Calculated properties

rhombohedral IrRh2Ba3O9 [R-3m, no. 166] by r2SCAN -> N(EF) including spin-orbit coupling 0.41 per eV per atom